compound, space group, system, functional, work function Φ [eV]
orthorhombic SnCuZr (210), "Pnma, orthorhombic", -, r2SCAN, 4.01
hexagonal GaMgCe (0001), "P-62m, hexagonal", "outermost layer Ce3Ga, subsurface Mg3Ga2", r2SCAN, 3.06
orthorhombic Al7Cu5Ca (010), "Imm2, orthorhombic", "outermost layer Al, subsurface Al and 4 Cu", r2SCAN, 4.31
rhombohedral CuGePS (10-11), "R3m, rhombohedral", "outermost layer Cu, subsurface P", r2SCAN, 5.59
TaPt2, Pnma, (001) surface, r2SCAN, 4.18
Sc6Pd7Al16, Fm-3m, "(110) surface, ending in half a plane of Al over Sc2Pd3Al8", r2SCAN, 4.29
tetragonal GaIn2Na (201), "P4/mmm, tetragonal", -, r2SCAN+rVV10, 3.42
Ti3VC4, Cmmm, (201) surface, r2SCAN, 4.15
tetragonal IrBaSi3 (110), "I4mm, tetragonal", -, r2SCAN, 3.36
Au3Ge2, P-1, "(100) surface, 4.9 Å film", PBEsol, 4.94
pyrochlore V2Lu2O7 (111), "Fd-3m, cubic", "outermost layer 3 O, subsurface O", r2SCAN, 5.58
monoclinic InAg2Sr2 (010), "C2/c, monoclinic", 12.2 Å slab, r2SCAN, 2.94
tetragonal Ga2ZnIr2OsGe2 (001), "P-4n2, tetragonal", -, r2SCAN, 4.54
Co5Si3, P63/mcm, (11-22) surface, r2SCAN, 4.74
tetragonal Al2Nb3 (100), "P4/mbm, tetragonal", 7.0 Å slab, HSE06, 4.17
Ba5InGa2, I4/mcm, "(101) surface, ending in Ba over Ga", r2SCAN, 2.46
monoclinic V3Ti2C4 (001), "C2/m, monoclinic", 6.3 Å slab, vdW-DF3-opt1, 3.36
TiAl3-type Pt3V (101), -, "outermost layer half a plane of Pt, subsurface V", r2SCAN, 4.52
monoclinic Ti3C2O (010), "C2/m, monoclinic", 13.6 Å slab, LDA, 3.38
GdMg3, Fm-3m, "(100) surface, ending in 2 Mg over GdMg", r2SCAN, 3.44
IrPtGe2, P21/m, "(010) surface, 3.7 Å film", HISS, 4.96
LaIr2O6, P-31m, (0001) surface, r2SCAN, 4.92
monoclinic Ga4Pt2Sc3 (31-3), "C2/m, monoclinic", "outermost layer Ga4Pt2Sc3, subsurface Ga4Pt2Sc3", r2SCAN, 4.34
Zr4C3N, R-3m, (01-18) surface, r2SCAN, 3.27
cubic ZnCd2 (210), "Fm-3m, cubic", -, r2SCAN, 4.07
monoclinic GaCo4Y4 (31-1), "C2/m, monoclinic", -, r2SCAN, 3.44
orthorhombic CuDy2Ge6 (100), "Amm2, orthorhombic", "outermost layer Dy2Ge2, subsurface CuGe4", r2SCAN, 3.74
Sr4Ca3Sn3N2, Cmmm, "(021) surface, ending in Sr over CaN", r2SCAN, 2.34
tetragonal Ni3Fe5 (104), "P4/mmm, tetragonal", -, r2SCAN, 4.84
cubic ZnCu3 (100), "Pm-3m, cubic", "outermost layer CuZn, subsurface 2 Cu", r2SCAN, 4.33
orthorhombic CuSc (130), "Cmcm, orthorhombic", -, r2SCAN, 3.45
tetragonal Ga2Pt4Sr (001), "P4_2/mnm, tetragonal", 8.0 Å slab, PBEsol, 4.28